First-principles data

trigonal BaAlSiH(10-10) surface (P3m1), terminated by AlH over Si, from the bulk band edges by DFT-HSE06 → surface electron affinity (EA) 4.6 eV
tetragonal CdAs$_{2}$ (cadmium diarsenide) (I4$_{1}$22), (100)-oriented surface, terminated by As over 2 Cd, from the bulk band edges by DFT-HSE06 → surface electron affinity (EA) 4.6 eV
α-zinc diphosphide(101) surface (P4$_{3}$2$_{1}$2), terminated by ZnP over P, from the bulk band edges by DFT-HSE06 → surface electron affinity (EA) 3.6 eV
CsVF4 (P2/c), (10-1) surface, ending in 3 F over 2 V, from the bulk band edges by DFT-HSE06 → surface electron affinity (EA) 3.7 eV
Cd2SnSiAs4 (I-4), (001) surface, ending in half a plane of As over CdSn, from the bulk band edges by DFT-HSE06 → surface electron affinity (EA) 4.4 eV
Mo3Se4S2 (P3m1), (0001) surface, ending in S over Mo, S and Se, from the bulk band edges by DFT-HSE06 → surface electron affinity (EA) 4.7 eV
monoclinic Ba$_{2}$YAg$_{5}$S$_{6}$(010) surface (C2/m), terminated by Ba$_{2}$YAg$_{5}$S$_{6}$ over Ba$_{2}$YAg$_{5}$S$_{6}$, from the bulk band edges by DFT-r2SCAN → surface electron affinity (EA) 3.0 eV
rhombohedral CdGaSbSe(01-18) surface (R3m), terminated by CdGaSb over Se, from the bulk band edges by r2SCAN+rVV10 → surface electron affinity (EA) 4.3 eV
monoclinic Ba$_{3}$S$_{4}$I$_{2}$(110) surface (C2/c), terminated by I over S, from the bulk band edges by DFT-HSE06 → surface electron affinity (EA) 2.7 eV
triclinic Na$_{2}$Cr$_{2}$O$_{7}$ (sodium dichromate) (P-1), (001)-oriented surface, terminated by Na over NaO, from the bulk band edges by DFT-HSE06 → surface electron affinity (EA) 3.4 eV
rhombohedral TlTbSe$_{2}$(0001) surface (R-3m), terminated by a half layer of Tl over Se, from the bulk band edges by DFT-HSE06 (remark: 4f levels left out) → surface electron affinity (EA) 2.0 eV
tetragonal HfTi$_{2}$Ni$_{4}$Sb$_{4}$(001) surface (I-42m), terminated by a half layer of Ni over Sb, from the bulk band edges by DFT-r2SCAN → surface electron affinity (EA) 3.7 eV
orthorhombic MgCd$_{2}$Se$_{2}$S(100) surface (Cmc2$_{1}$), terminated by CdSe over MgS, from the bulk band edges by DFT-HSE06 → surface electron affinity (EA) 4.3 eV
monoclinic Cu$_{2}$Ga$_{2}$SeS$_{3}$(20-1) surface (C2), terminated by S over Ga, from the bulk band edges by DFT-r2SCAN → surface electron affinity (EA) 4.3 eV
tetragonal AgHg$_{2}$AlS$_{4}$(001) surface (I-42m), terminated by a half layer of Hg over 2 S, from the bulk band edges by DFT-r2SCAN → surface electron affinity (EA) 4.8 eV
BaTiO3 (P63/mmc), (11-20) surface, ending in half a plane of O over O, from the bulk band edges by DFT-HSE06 → surface electron affinity (EA) 3.5 eV; vs lab value: BaTiO3 (P4mm): surface electron affinity 3.82 eV
orthorhombic KNa$_{2}$FeO$_{3}$(110) surface (Pnma), terminated by KFeO over Na$_{4}$O$_{4}$, from the bulk band edges by r2SCAN+U → surface electron affinity (EA) 0.7 eV
rhombohedral ZnP$_{2}$N$_{4}$(11-20) surface (R-3), terminated by ZnP$_{2}$ over 6 N, from the bulk band edges by DFT-r2SCAN → surface electron affinity (EA) 1.5 eV
monoclinic CuAlSTe(010) surface (Cc), 11.9 Å thin film by N12 → surface electron affinity (EA) 3.7 eV
monoclinic ZnSnSbAs(110) surface (Cc), terminated by a half layer of Sb over Zn, from the bulk band edges by DFT-HSE06 → surface electron affinity (EA) 4.0 eV
tetragonal Ti$_{2}$VO$_{6}$(101) surface (P4$_{2}$/mnm), terminated by O over Ti, O, O and Ti, from the bulk band edges by r2SCAN+U → surface electron affinity (EA) 5.5 eV
FeRh2S4 (Fd-3m), (100) surface, ending in 2 S over 2 Rh, from the bulk band edges by DFT-HSE06 → surface electron affinity (EA) 5.0 eV
Ag2Al2Se3S (C2), (110) surface, ending in S over Al, from the bulk band edges by DFT-HSE06 → surface electron affinity (EA) 4.1 eV
orthorhombic BaFeN$_{2}$(010) surface (Cmce), terminated by Fe over 2 N, from the bulk band edges by DFT-HSE06 → surface electron affinity (EA) 2.9 eV